DFT results

Formula; Space group; Case; Theory; Result
hexagonal Fe6MnP4; #187; -; r2SCAN meta-GGA; "optical reflectivity R at 450 nm 49 %; optical reflectivity R at 550 nm 52 %; optical reflectivity R at 633 nm 55 %; optical reflectivity R at 650 nm 56 %"
Bi(0001) on Mo2N(001) (anti-anatase structure); -; -; r2SCAN+rVV10; "reversible work per unit area to separate the interface into two free surfaces 1.21 J m⁻²; wetting angle 0 °; interfacial distance 2.44 angstrom"
trigonal CCrGaTa; #164; -; r2SCAN meta-GGA; N(EF) 0.32 per eV per atom
orthorhombic Al3Ti4; #65; Si_Al, 1 in 12; r2SCAN meta-GGA; ΔE_sub -0.52 eV
cubic Mg5Pd10Si16; #216; conduction electrons; HSE06 + spin-orbit coupling; "maximum PF/τ at room temperature 25 ×10¹⁰ W/(m K² s); maximum PF/τ at 600 K 20 ×10¹⁰ W/(m K² s); maximum PF/τ at 900 K 13 ×10¹⁰ W/(m K² s)"
tetragonal Bi2Pd15Sr3; #123; -; r2SCAN meta-GGA; bulk elastic modulus 107 GPa
Ag2GeTe2S; Cmc21; Al on Ge's site, in the growth that favours it most; r2SCAN+rVV10 with HSE06 band edges; "defect formation energy at the valence band maximum (q = 0) 0.97 eV; defect formation energy at the valence band maximum (q = -1) 1.02 eV"
α-titanium aluminum carbide 312; -; Au_Al, 25% Au; r2SCAN meta-GGA; "unit-cell edge length a 3.070 angstrom; lattice constant c 18.62 angstrom; average nearest-neighbor distance at the 12-coordinate dopant site 2.973 angstrom; relative change in volume per atom -0.016 %"